* MAX-phase Hf$_2$SnN: r2SCAN, from the optical spectrum Drude plasma frequency 5.71 eV
* MgSnF$_6$ (magnesium hexafluorostannate) in Fm$\bar{3}$m, no. 225: PBEsol+D3(BJ)-ATM frequency of the lowest Γ-point optical mode (negative values denote imaginary frequencies) -53.74 cm^-1, average electronic part of the relative permittivity 1.971, orientationally averaged refractive index in the long-wavelength limit 1.404, Δn (n$_e$ − n$_o$) 0.000
* La$_3$YV$_4$O$_{16}$ in C222, no. 21, temperature: 600 K: r2SCAN grain-interior phonon thermal conductivity parallel to a at 100 nm grain size 2.9 W/mK, lattice thermal conductivity along the b axis within a single 100 nm grain 2.3 W/mK, lattice thermal conductivity along the c axis within a single 100 nm grain 2.2 W/mK
* Sb2Se2Te in R3m: optB88-vdW frequency of the lowest Γ-point optical mode (negative values denote imaginary frequencies) 46.52 cm^-1
* Sr$_3$PtAg in Cmmm, no. 65: r2SCAN ε$_2$^inter(3 eV) 4.9, ε$_2$^inter(5 eV) 3.9
* Sc$_5$Sb$_3$S in P6$_3$/mcm, no. 193: r2SCAN shear modulus G 53.2 GPa, E-modulus 132 GPa, Poisson's ratio ν 0.24, volumetric mass density 5.39 g/cm^3, bulk modulus B 84.2 GPa, universal anisotropy index A^U 0.12
* BaMgBiBr in R$\bar{3}$m, no. 166: r2SCAN volumetric mass density 5.188 g/cm^3, mean distance to the closest neighbouring atom 3.075 angstrom, cell parameter a 4.989 angstrom, unit cell dimension c 40.13 angstrom, mean Mg-site bond distance (CN = 4) 3.003 angstrom
* C$_{20}$H$_{14}$N$_4$ in P$\bar{1}$, no. 2, at p = 6 GPa: r2SCAN+D3(BJ) directionally averaged hole effective mass (harmonic mean) 1.282 m_e
* Fe(TeO$_3$)F in P2$_1$/c, no. 14: r2SCAN+U B$_0$ 69 GPa
* Li3Ni4Ge4 in I-43m: r2SCAN unscreened Drude plasma energy 3.60 eV, position of the lowest plasmon resonance 14.79 eV, solar absorptance of an opaque sample 45 %, daylight transmittance of a 10 nm film 23 %, mean imaginary dielectric constant ε₂ due to interband transitions at wavelengths of 800 to 2500 nm 27
* MgCd$_2$S$_3$ in I$\bar{4}$m2, no. 119, +1.5% [001] uniaxial strain: LDA V/N 23 Å^3/atom
* C2H14N2Nd2O16S4 in P21/c: r2SCAN+rVV10 E$_f$ -1.4 eV atom⁻¹
* CaPt$_4$Bi in F$\bar{4}$3m, no. 216: r2SCAN PDOS(E$_F$) of calcium 3d orbitals per eV per atom of Ca 0.27, PDOS(E$_F$) of platinum 5d orbitals per eV per atom of Pt 0.57, PDOS(E$_F$) of bismuth 6s orbitals per eV per atom of Bi 0.010, PDOS(E$_F$) of bismuth 6p orbitals per eV per atom of Bi 1.38
* CaPt$_2$O$_4$ in P4$_2$/mmc, no. 131: r2SCAN PDOS(E$_F$) of calcium 3d orbitals per eV per atom of Ca 0.055, PDOS(E$_F$) of platinum 5d orbitals per eV per atom of Pt 1.03, PDOS(E$_F$) of oxygen 2p orbitals per eV per atom of O 0.55
* Sc$_3$N$_2$ in R$\bar{3}$m, no. 166: r2SCAN electron population outside the atomic regions per formula unit 0.23
* M'-type lutetium tantalate, tantalum interstitial ($\mathrm{Ta_{i}}$): HSE06 (2+/+) defect level above the top of the valence band 3.80 eV, (2+/+) defect level below the bottom of the conduction band 1.95 eV, (+/0) defect level above the top of the valence band 4.42 eV, donor ionization energy (+/0) 1.33 eV, acceptor ionization energy (0/-) 4.73 eV, (0/-) defect level below the bottom of the conduction band 1.02 eV